- Cs2HgPo2 (space group C2/m, No. 12): DFT (PBEsol) a-axis lattice constant 16.89 Å, lattice parameter b 5.837 Å, c 5.288 Å, ρ 5.719 g/cm³, avg. NN distance rNN 3.204 Å, angle between the a and c axes of the conventional cell 99.78 °
- IrF4 (space group Fdd2, No. 43): r2SCAN meta-GGA (remark: without LO-TO splitting) maximum zone-center phonon frequency (no LO-TO splitting) 683 cm⁻¹